{"formula": "triclinic Cu3(PO4)2", "sg": "#2", "case": "at 300 K", "xc": "r²SCAN", "frequency at 50% cumulative lattice thermal conductivity [cm^-1]": 68, "frequency at 90% cumulative lattice thermal conductivity [cm^-1]": 208}